DFT results

Calculations on Dy3NiAl3Ge2 in P-62m with phonons alone in r²SCAN, at 300 K yield a mean free path of electrons at 300 K in r2SCAN of 5.9 nm.

Calculations on Zr2CS MAX phase in P63/mmc with phonons alone in r²SCAN, at 300 K yield a mean free path of electrons at 300 K in r2SCAN of 19.7 nm.

Calculations on Dy5Se7 in C2/m with phonons alone in r²SCAN, at 300 K yield a mean free path of electrons at 300 K in r2SCAN of 7.7 nm.

With phonons alone in r²SCAN, at 300 K, we obtain for La7Ni16 in I-42m a mean free path of electrons at 300 K in r2SCAN of 2.4 nm.

Calculations on Ca2Zn5Ge in Cmcm with phonons alone in r²SCAN, at 300 K yield a mean free path of electrons at 300 K in r2SCAN of 4.0 nm.

With phonons alone in r²SCAN, at 300 K, we obtain for Ti4NbN4 in I4/m a mean free path of electrons at 300 K in r2SCAN of 4.1 nm.